Simulation summary

trigonal TiSe₂(0001) on top of zinc-blende ZnTe(110); r²SCAN+rVV10 (remark: this method failed a lab check: work of separation); work of separation: 0.202 J/m²